Simulation summary

At the r2SCAN+U level, orthorhombic Mn₂HfWO₈ in Cmmm shows a shortest W–O distance of 1.90 Å, a shortest Mn–O distance of 1.92 Å and a shortest Hf–O distance of 2.05 Å.
According to HSE, cubic Ac₄Be₃O₉ in I2₁3 has a calculated smallest direct gap of 5.37 eV and a calculated E_gap with SO coupling of 5.23 eV.
At the r²SCAN level, tetragonal CePaS₄ in I4₁/amd shows a mean atomic volume of 23.7 Å^3/atom.
At the r2SCAN + spin-orbit coupling level, Mg2NiH4 in C2/c shows a r2SCAN gap with SOC of 1.88 eV. In the lab, it shows a band gap of 1.68 eV (low-temperature monoclinic, powder, resistivity and reflection).
According to r²SCAN, trigonal Nb₄Cr₃Cu₃ in P3̄m1 has a calculated electronic band gap of 0.00 eV.
At the HSE06+D3(BJ) level, trigonal Ga₄TeS₃ in P3m1 (-0.75% equibiaxial strain in (0001)) shows a calculated electronic band gap of 0.79 eV.
According to HISS, tetragonal Zr₂PtGa₂ in P4/mbm has a N(E) within ~0.2 eV of E_F of 0.199 states/eV per atom.
According to r2SCAN+rVV10, orthorhombic Ba₂MnSe₃ in Pnma has an ω_max of 236 1/cm, a phonon band centre of 118 1/cm, a Debye temperature from the first moment of the phonon density of states of 227 K, a maximum phonon gap of 13 1/cm, a phonon zero-point energy E_ZP of 22.0 meV per atom and a gravimetric heat capacity at constant volume (298 K) of 0.256 J g⁻¹ K⁻¹.